First-principles data

r2SCAN with HSE06 band edges predicts that Ta on Si's site in Si2ON2 in Cmc21 (in the growth that favours it most) has an E_f(q = 0, EF = E_VBM) of 3.14 eV, an E_f(q = -2, EF = E_VBM) of 13.87 eV and an E_f(q = -3, EF = E_VBM) of 20.19 eV.